Within r2SCAN, Rb2Na3Mg2Sb6 in P4mm is found to have a lowest plasma energy Ep over electric-field directions of 0.06 eV, a solar-weighted absorptance of a planar surface of 40 %, a LSPR quality factor −ε′/ε″ (λ = 555 nm) of 0.00, a reflectance at 555 nm of 64 % and a reflectance contrast between polarisations at 555 nm of 61 points.
Li2InGa2 in R-3m (wavelength: 250, thickness: 10) was studied in PBE, where its lowest plasma energy Ep over electric-field directions equals 5.37 eV, its reflectance at 250 nm equals 80 %, its LSPR quality factor −ε′/ε″ (λ = 250 nm) equals 2.92, its lightness L* equals 89, its CIELAB red–green component equals -1 and its b* component in CIE L*a*b* color space equals 1.
Within r2SCAN, MgPtPb in F-43m is found to have a lowest plasma energy Ep over electric-field directions of 6.73 eV, a solar-weighted absorptance of a planar surface of 31 %, a LSPR quality factor −ε′/ε″ (λ = 633 nm) of 1.91, a reflectance at 633 nm of 79 % and a daylight transmittance at a film thickness of 10 nm of 57 %.
NaSrTl2 in Fm-3m (wavelength: 800, thickness: 10) was studied in PBEsol, where its lowest plasma energy Ep over electric-field directions equals 5.80 eV, its intermediate principal plasma energy normalized to the largest equals 1, its reflectance at 800 nm equals 84 %, its LSPR quality factor −ε′/ε″ (λ = 800 nm) equals 2.09, its lightness L* equals 89 and its CIELAB red–green component equals -4.